First-principles data

Formula	Symmetry	Method	Remark	Result
Cd2BaSb2	No. 164	DFT (r2SCAN)	-	ρ 6.14 g cm⁻³; energy above the lowest-energy combination of other phases -64 meV per atom; energy of cohesion 2.55 eV per atom
As10Ge34Se30Te26 glass	-	r2SCAN+rVV10	a learned potential made the glass	mass density 4.88 g cm⁻³